Calculated properties

SrSnF6 [Fm-3m]; r2SCAN (remark: doubtful); directionally averaged hole effective mass (harmonic mean): 6.086 m_0
cesium copper bromide (CsCu2Br3) [Cmcm, No. 63], holes; r2SCAN+SOC; thermopower S with 1e+18 carriers/cm³ at 300 K: 603 μV/K; thermopower S with 1e+19 carriers/cm³ at 300 K: 406 μV/K; thermopower S with 1e+20 carriers/cm³ at 300 K: 220 μV/K; thermopower S with 1e+21 carriers/cm³ at 300 K: 77 μV/K
BaMg2Al2N4 [Cm], electrons; r2SCAN+SOC; thermopower S with 1e+18 carriers/cm³ at 600 K: -598 μV/K; thermopower S with 1e+19 carriers/cm³ at 600 K: -401 μV/K; thermopower S with 1e+20 carriers/cm³ at 600 K: -212 μV/K; thermopower S with 1e+21 carriers/cm³ at 600 K: -70 μV/K
erbium nickel boride (ErNi2B2) [C2/c, No. 15]; r2SCAN; PDOS(E_F) of erbium 5d orbitals per eV per atom of Er: 0.52; PDOS(E_F) of nickel 3d orbitals per eV per atom of Ni: 0.47; PDOS(E_F) of boron 2p orbitals per eV per atom of B: 0.30